First-principles data

Task: estimate the SOGGA result for Au₆Pd (P4/mmm).
Answer: mean atomic volume 17.7 Å³/atom

Task: estimate the PET-OMAD-S (machine-learned potential) result for CdHg₄S₃Te₂ (Imm2).
Answer: mean atomic volume 28.7 Å³/atom

Task: estimate the MACE-MPA-0+D3(BJ) (machine-learned potential) result for Mg₂Hg₆S₅Se₃ (P3m1) ((11-20) in-plane biaxial strain of +2.4%).
Answer: mean atomic volume 27.0 Å³/atom

Q: What does DFT-r2SCAN give for MgVS₂ (C2/m)?
A: The mean atomic volume is 16.9 Å³/atom.